{"compound": "NiTl2AsF6", "space_group": "P-1, No. 2", "method": "r²SCAN+U shifted to the HSE06 gap", "computed onset energy in excess of the band gap Eg [eV]": 0.25, "lowest photon energy with direct absorption coefficient α_dir ≥ 10 μm⁻¹ [eV]": 2.25, "direct-transition absorption coefficient α(589 nm) [per μm]": 0.00, "ideal solar cell efficiency η (thickness L = 0.5 μm, direct absorption) [%]": 4.8}
{"compound": "Mn3Si2Se6", "space_group": "P-31c", "method": "r²SCAN shifted to the HSE06 gap", "computed onset energy in excess of the band gap Eg [eV]": 0.44, "lowest photon energy with direct absorption coefficient α_dir ≥ 10 μm⁻¹ [eV]": 3.08, "direct-transition absorption coefficient α(589 nm) [per μm]": 0.00, "ideal solar cell efficiency η (thickness L = 0.5 μm, direct absorption) [%]": 8.6}
{"compound": "V2BaF7", "space_group": "P2_1/c, No. 14", "method": "r²SCAN+U shifted to the HSE06 gap", "computed onset energy in excess of the band gap Eg [eV]": 0.01, "lowest photon energy with direct absorption coefficient α_dir ≥ 10 μm⁻¹ [eV]": 1.04, "direct-transition absorption coefficient α(589 nm) [per μm]": 0.00, "ideal solar cell efficiency η (thickness L = 0.5 μm, direct absorption) [%]": 18.1}
{"compound": "ScCeNa2Se4", "space_group": "P2/m, No. 10", "method": "r²SCAN+rVV10 shifted to the HSE06 gap", "computed onset energy in excess of the band gap Eg [eV]": 0.15, "lowest photon energy with direct absorption coefficient α_dir ≥ 10 μm⁻¹ [eV]": 4.74, "direct-transition absorption coefficient α(589 nm) [per μm]": 0.00, "ideal solar cell efficiency η (thickness L = 0.5 μm, direct absorption) [%]": 9.6}
{"compound": "Bi8K2Se13", "space_group": "C2/m, No. 12", "method": "r²SCAN shifted to the HSE06 gap + spin-orbit coupling", "computed onset energy in excess of the band gap Eg [eV]": 0.21, "lowest photon energy with direct absorption coefficient α_dir ≥ 10 μm⁻¹ [eV]": 1.58, "direct-transition absorption coefficient α(589 nm) [per μm]": 42, "ideal solar cell efficiency η (thickness L = 0.5 μm, direct absorption) [%]": 21.2}
{"compound": "Na5CsSb2", "space_group": "Immm, No. 71", "method": "r²SCAN+rVV10 shifted to the HSE06 gap", "computed onset energy in excess of the band gap Eg [eV]": 0.13, "lowest photon energy with direct absorption coefficient α_dir ≥ 10 μm⁻¹ [eV]": 1.86, "direct-transition absorption coefficient α(589 nm) [per μm]": 16, "ideal solar cell efficiency η (thickness L = 0.5 μm, direct absorption) [%]": 19.2}
{"compound": "AsTeS3", "space_group": "P21/c", "method": "r²SCAN+rVV10 shifted to the HSE06 gap", "computed onset energy in excess of the band gap Eg [eV]": 0.04, "lowest photon energy with direct absorption coefficient α_dir ≥ 10 μm⁻¹ [eV]": 0.92, "direct-transition absorption coefficient α(589 nm) [per μm]": 19, "ideal solar cell efficiency η (thickness L = 0.5 μm, direct absorption) [%]": 10.9}
{"compound": "Sc2LiCl6", "space_group": "R3, No. 146", "method": "r²SCAN shifted to the HSE06 gap", "computed onset energy in excess of the band gap Eg [eV]": 0.00, "lowest photon energy with direct absorption coefficient α_dir ≥ 10 μm⁻¹ [eV]": 2.06, "ideal solar cell efficiency η (thickness L = 0.5 μm, direct absorption) [%]": 25.4}
{"compound": "Ag2BaSiSe2S2", "space_group": "C2, No. 5", "method": "r²SCAN+rVV10 shifted to the HSE06 gap", "computed onset energy in excess of the band gap Eg [eV]": 1.30, "lowest photon energy with direct absorption coefficient α_dir ≥ 10 μm⁻¹ [eV]": 3.39, "direct-transition absorption coefficient α(589 nm) [per μm]": 0.13, "ideal solar cell efficiency η (thickness L = 0.5 μm, direct absorption) [%]": 6.1}
{"compound": "Co3Cu2O8", "space_group": "P-1, No. 2", "method": "r²SCAN+U shifted to the HSE06 gap", "computed onset energy in excess of the band gap Eg [eV]": 0.01, "lowest photon energy with direct absorption coefficient α_dir ≥ 10 μm⁻¹ [eV]": 1.12, "direct-transition absorption coefficient α(589 nm) [per μm]": 61, "ideal solar cell efficiency η (thickness L = 0.5 μm, direct absorption) [%]": 25.4}
{"compound": "SnMnZnO4", "space_group": "Imma, No. 74", "method": "r²SCAN+U shifted to the HSE06 gap", "computed onset energy in excess of the band gap Eg [eV]": 1.36, "lowest photon energy with direct absorption coefficient α_dir ≥ 10 μm⁻¹ [eV]": 4.08, "direct-transition absorption coefficient α(589 nm) [per μm]": 0.68, "ideal solar cell efficiency η (thickness L = 0.5 μm, direct absorption) [%]": 12.7}
{"compound": "PbIBr (lead bromoiodide)", "space_group": "P3m1, No. 156", "method": "r²SCAN shifted to the HSE06 gap + spin-orbit coupling", "computed onset energy in excess of the band gap Eg [eV]": 0.06, "lowest photon energy with direct absorption coefficient α_dir ≥ 10 μm⁻¹ [eV]": 2.95, "direct-transition absorption coefficient α(589 nm) [per μm]": 0.00, "ideal solar cell efficiency η (thickness L = 0.5 μm, direct absorption) [%]": 12.8}